DFT results

Compound	Space group	Case	Functional	Lattice thermal conductivity along the a axis [W/(m·K)]	Lattice thermal conductivity along the b axis [W/(m·K)]	Phonon thermal conductivity parallel to c [W/(m·K)]
Ca4MgSi2N6	Fddd	at 300 K	r2SCAN meta-GGA	5.0	2.9	3.0